According to r2SCAN, MoCu3 (space group P-1, #2) has a density of 9.41 g/cm³, an energy above competing phases of 48 meV/atom, a cohesive energy of 4.28 eV/atom and a states at Fermi level of 0.37 per eV per atom.
According to r2SCAN, YRh6As4 (space group P-6m2) has a density of 9.77 g/cm³, an energy above competing phases of 6 meV/atom, a cohesive energy of 5.14 eV/atom and a states at Fermi level of 0.49 per eV per atom.
According to r2SCAN, V2PdHgS4 (space group P312, #149) has a density of 6.560 g/cm³, a mean distance to the nearest neighbour of 2.347 Å, a lattice constant a of 5.506 Å, a lattice constant c of 15.53 Å and a mean distance from the Hg site to its 2 nearest neighbours of 2.545 Å.
At the r²SCAN+rVV10 level, EuPd15Se32 (space group P1) shows a density of 6.62 g/cm³, an energy above competing phases of 43 meV/atom and a cohesive energy of 3.60 eV/atom.
According to r2SCAN, CaAg2 (space group Imma) has a density of 6.15 g/cm³, an energy above competing phases of -27 meV/atom, a cohesive energy of 2.89 eV/atom and a states at Fermi level of 0.35 per eV per atom.
At the r2SCAN level, Sc3Au5 (space group P4/mmm, #123) shows a density of 12.50 g/cm³, an energy above competing phases of 9 meV/atom, a cohesive energy of 4.51 eV/atom and a states at Fermi level of 0.45 per eV per atom.
According to r²SCAN+U, MnIr2O4 (space group Fd-3m, #227) has a density of 9.97 g/cm³.
At the r2SCAN level, Mn2Ga3 (space group P4/m, #83) shows a density of 7.33 g/cm³, an energy above competing phases of 29 meV/atom, a cohesive energy of 3.17 eV/atom and a states at Fermi level of 0.30 per eV per atom.